DFT-r2SCAN gives ThRh2B2C (I4/mmm) a minimum over directions of the r2SCAN phonon-limited resistivity ρ at 300 K of 11.67 μΩ·cm, a r2SCAN electrical resistivity anisotropy ratio (max/min) of 1.23, a phonon-limited resistivity at 77 K from the Ziman formula (r2SCAN) of 1.71 μΩ·cm, a phonon-limited (1/ρ)(dρ/dT) at T = 300 K from r2SCAN of 0.41 % per K, a Drude relaxation time at 300 K (r2SCAN) of 19.1 fs and a ħω_p (r²SCAN) of 4.39 eV.
DFT-r2SCAN predicts that ThCoAl (P-62m) has a minimum over directions of the r2SCAN phonon-limited resistivity ρ at 300 K of 30.55 μΩ·cm.
DFT-r2SCAN predicts that Li$_{2}$MgSi (Fm$\bar{3}$m) has a minimum over directions of the r2SCAN phonon-limited resistivity ρ at 300 K of 23.86 μΩ·cm, a r2SCAN electrical resistivity anisotropy ratio (max/min) of 1, a phonon-limited resistivity at 77 K from the Ziman formula (r2SCAN) of 3.40 μΩ·cm, a temperature coefficient of the phonon-limited resistivity at 300 K of 0.38 % per K, a Drude relaxation time at 300 K (r2SCAN) of 13.0 fs and a ħω_p (r²SCAN) of 3.98 eV.
DFT-r2SCAN gives Zr$_{2}$SiSb$_{3}$ (P$\bar{4}$m2) a minimum over directions of the r2SCAN phonon-limited resistivity ρ at 300 K of 21.57 μΩ·cm.
DFT-r2SCAN predicts that NbSiAs (P4/nmm) has a minimum over directions of the r2SCAN phonon-limited resistivity ρ at 300 K of 37.26 μΩ·cm.
DFT-r2SCAN gives TiAs (P6$_{3}$/mmc) a minimum over directions of the r2SCAN phonon-limited resistivity ρ at 300 K of 33.20 μΩ·cm.
DFT-r2SCAN predicts that LaPd2P2 (I4/mmm) has a minimum over directions of the r2SCAN phonon-limited resistivity ρ at 300 K of 21.68 μΩ·cm, a r2SCAN electrical resistivity anisotropy ratio (max/min) of 1.6, a phonon-limited resistivity at 77 K from the Ziman formula (r2SCAN) of 5.19 μΩ·cm, a phonon-limited (1/ρ)(dρ/dT) at T = 300 K from r2SCAN of 0.358 % per K, a Drude scattering time τ at 300 K of 9.2 fs and a ħω_p (r²SCAN) of 4.28 eV.
DFT-r2SCAN predicts that LiIr (P$\bar{6}$m2) has a minimum over directions of the r2SCAN phonon-limited resistivity ρ at 300 K of 6.66 μΩ·cm, a r2SCAN electrical resistivity anisotropy ratio (max/min) of 286.08, a phonon-limited electrical resistivity at 77 K from the Ziman formula of 1.76 μΩ·cm, a phonon-limited (1/ρ)(dρ/dT) at T = 300 K from r2SCAN of 0.35 % per K, a Drude relaxation time at 300 K (r2SCAN) of 9.4 fs and a ħω_p (r²SCAN) of 7.23 eV.